DFT results

Crystal, Symmetry, Theory, Result
La7Mo7O30, R-3, r²SCAN+U, average linear coefficient of thermal expansion (CTE) at 100 K 4.8 ppm/°C; average linear coefficient of thermal expansion (CTE) at 200 K 7.2 ppm/°C; average linear coefficient of thermal expansion (CTE) at room temperature 8.2 ppm/°C; average linear coefficient of thermal expansion (CTE) at 400 K 8.7 ppm/°C; average linear coefficient of thermal expansion (CTE) at 500 K 9.0 ppm/°C; average linear coefficient of thermal expansion (CTE) at 700 K 9.2 ppm/°C
YOF, P21/c, DFT (r2SCAN), average linear coefficient of thermal expansion (CTE) at 100 K 1.8 ppm/°C; average linear coefficient of thermal expansion (CTE) at 200 K 5.3 ppm/°C; average linear coefficient of thermal expansion (CTE) at room temperature 6.9 ppm/°C; average linear coefficient of thermal expansion (CTE) at 400 K 7.6 ppm/°C; average linear coefficient of thermal expansion (CTE) at 500 K 8.0 ppm/°C; average linear coefficient of thermal expansion (CTE) at 700 K 8.3 ppm/°C
IrGe, Pnma, DFT (r2SCAN), average linear coefficient of thermal expansion (CTE) at 100 K 5.7 ppm/°C; average linear coefficient of thermal expansion (CTE) at 200 K 7.9 ppm/°C; average linear coefficient of thermal expansion (CTE) at room temperature 8.5 ppm/°C; average linear coefficient of thermal expansion (CTE) at 400 K 8.7 ppm/°C; average linear coefficient of thermal expansion (CTE) at 500 K 8.8 ppm/°C; average linear coefficient of thermal expansion (CTE) at 700 K 8.9 ppm/°C
pyrochlore yttrium ruthenate, -, DFT (r2SCAN), average linear coefficient of thermal expansion (CTE) at 100 K 3.4 ppm/°C; average linear coefficient of thermal expansion (CTE) at 200 K 6.1 ppm/°C; average linear coefficient of thermal expansion (CTE) at room temperature 7.6 ppm/°C; average linear coefficient of thermal expansion (CTE) at 400 K 8.3 ppm/°C; average linear coefficient of thermal expansion (CTE) at 500 K 8.7 ppm/°C; average linear coefficient of thermal expansion (CTE) at 700 K 9.1 ppm/°C
Fe3Ge, Pm-3m, DFT (r2SCAN), average linear coefficient of thermal expansion (CTE) at 100 K 6.8 ppm/°C; average linear coefficient of thermal expansion (CTE) at 200 K 10.6 ppm/°C; average linear coefficient of thermal expansion (CTE) at room temperature 11.7 ppm/°C; average linear coefficient of thermal expansion (CTE) at 400 K 12.1 ppm/°C; average linear coefficient of thermal expansion (CTE) at 500 K 12.3 ppm/°C; average linear coefficient of thermal expansion (CTE) at 700 K 12.4 ppm/°C
Zr5Te4, I4/m, DFT (r2SCAN), average linear coefficient of thermal expansion (CTE) at 1000 K 11.6 ppm/°C; average linear coefficient of thermal expansion (CTE) at 1300 K 11.8 ppm/°C